Within r²SCAN, TiRuAs (Ima2, #46) is found to have an energy above the convex hull of 20 meV atom⁻¹, an atomisation energy per atom of 5.41 eV/atom, a DOS(E$_F$) of 0.50 per eV per atom, a γ$_{band}$ of 3.54 mJ/(mol K²) and a ρ of 8.36 g/cm³.
Within r2SCAN+rVV10, a-Si$_{0.92}$Mg$_{0.08}$O$_{1.469}$N$_{0.301}$ (remark: a learned potential made the glass) is found to have a vibrational entropy at 300 K of 1.58 k_B per atom and a ZPE of 104 meV atom⁻¹.
CaMgPd$_6$ (P4/mmm, #123) was studied in r²SCAN, where its energy above the convex hull equals 34 meV atom⁻¹, its atomisation energy per atom equals 4.04 eV/atom, its DOS(E$_F$) equals 0.84 per eV per atom, its γ$_{band}$ equals 15.84 mJ/(mol K²) and its ρ equals 9.04 g/cm³.
Sc$_4$Pt$_3$Cu (Pm, #6) was studied in r²SCAN, where its energy above the convex hull equals 19 meV atom⁻¹, its atomisation energy per atom equals 5.70 eV/atom, its DOS(E$_F$) equals 0.59 per eV per atom, its γ$_{band}$ equals 11.12 mJ/(mol K²), its ρ equals 9.36 g/cm³ and its formation energy per atom including spin-orbit coupling equals -1.056 eV/atom.
La$_3$Ge$_3$Cl$_2$ (C2/m, #12) was studied in r2SCAN+rVV10, where its energy above the convex hull equals 0.0 meV atom⁻¹, its atomisation energy per atom equals 5.06 eV/atom, its DOS(E$_F$) equals 0.27 per eV per atom, its γ$_{band}$ equals 5.12 mJ/(mol K²) and its ρ equals 5.66 g/cm³.
Within r²SCAN, rock salt calcium selenide (CaSe) is found to have an average linear thermal expansion coefficient at 300 K of 14.09 ppm/°C, a Grüneisen parameter at 300 K of 1.462, a heat capacity at 300 K under constant pressure of 48.40 J/(mol K) and a standard entropy at 298.15 K of 68.98 J/(mol K). In experiments on CaSe (Fm-3m), the heat capacity is 11.5 cal/(mol K) (298.15 K) and the standard entropy is 67 J/(mol K) (single crystal, 298 K).
Within r²SCAN, BaNiGe (C2/m, #12) is found to have an energy above the convex hull of 0.0 meV atom⁻¹, an atomisation energy per atom of 4.07 eV/atom, a DOS(E$_F$) of 0.58 per eV per atom, a γ$_{band}$ of 4.11 mJ/(mol K²) and a ρ of 5.89 g/cm³.
Within r2SCAN+rVV10, SnAs$_2$Te$_4$ (Cmcm, #63) is found to have an energy above the convex hull of 64 meV atom⁻¹, an atomisation energy per atom of 2.83 eV/atom, a DOS(E$_F$) of 0.02 per eV per atom, a γ$_{band}$ of 0.42 mJ/(mol K²), a ρ of 6.33 g/cm³ and a formation energy per atom including spin-orbit coupling of -0.020 eV/atom.